We ran r2SCAN on Ba2 Lu1 O6 Ta1 [#225] and found that its calculated band gap is 3.97 eV. We ran PBE on Au1 Li2 Tl1 [#225] and found that its density is 9.73 g/cm³, its energy above competing phases is -4 meV/atom, its cohesive energy is 2.46 eV/atom and its states at Fermi level is 0.31 per eV per atom. When L12 Ni3Ge is calculated with r2SCAN, the mean Fermi velocity is 1.506 10⁵ m/s. We ran PBEsol on In1 Li1 [#221] (with the lattice vectors of LiAg) and found that its density of states within about 0.2 eV of the Fermi level is 0.223 states/eV per atom, its mean Fermi velocity is 13.23 10⁵ m/s, its Drude plasma energy (mean over directions) is 8.367 eV and its resistivity times mean free path, ρλ (mean over directions) is 9.704 10⁻¹⁶ Ω m². Experimentally, Hg1 S1 (P3121) has a band gap of 2.0 eV (red form). When Hg1 S1 [#186] is calculated with HSE06, the calculated smallest direct gap is 0.370 eV. When Bi2 Mg1 O6 Ti1 [#148] is calculated with HSEsol, the calculated band gap is 3.74 eV. When TaTiGe2Si2 [F222] is calculated with PBE, the density of states within about 0.2 eV of the Fermi level is 0.305 states/eV per atom. Measurements on Ni2GeO4 (Fd-3m) find an ordered moment of 2.2 μB (spinel, for Ni, neutron diffraction). When spinel Ni2GeO4 is calculated with r2SCAN, the largest atomic moment is 1.65 μB, the magnetisation is 0.00 T and the lead of parallel spins over the best other order is -4.7 meV per magnetic atom. When As1 Cl3 Mn1 Na4 [#129] is calculated with PBE, the density is 2.70 g/cm³, the energy above competing phases is 10 meV/atom and the cohesive energy is 3.08 eV/atom. When Au1 Te2 Tl5 [#140] (ISPIN = 1) is calculated with r2SCAN, the density is 9.61 g/cm³, the cohesive energy is 2.52 eV/atom and the states at Fermi level is 0.02 per eV per atom. When Al2 Zr1 [#227] is calculated with PBE, the volume is 17.8 Å³/atom. When kotulskite (PdTe) (under uniaxial strain of -3.6% in the [0001] direction, other dimensions fixed) is calculated with PBEsol, the density of states within about 0.2 eV of the Fermi level is 0.483 states/eV per atom, the mean Fermi velocity is 6.277 10⁵ m/s, the Drude plasma energy (mean over directions) is 6.334 eV, the Drude plasma energy (in the basal plane) is 5.835 eV, the Drude plasma energy (along c) is 7.229 eV and the resistivity times mean free path, ρλ (mean over directions) is 8.980 10⁻¹⁶ Ω m². In experiments on Cl1 Ga1 Te1 (phase not stated), the density is 4.17 g/cm³. When Cl1 Ga1 Te1 [#58] is calculated with rev-vdW-DF2, the density is 4.45 g/cm³ and the energy above competing phases is -47 meV/atom. When (H3O)UO2(PO4) [P21/c] is calculated with r2SCAN+rVV10, the formation energy is -2.20 eV/atom. When Al1 B1 Cu2 S4 [#82] is calculated with r2SCAN, the magnetic moment is 0.00 μB/atom. When Li2MgSn [F-43m] is calculated with r2SCAN, the density is 3.36 g/cm³, the cohesive energy is 2.43 eV/atom and the states at Fermi level is 0.031 per eV per atom.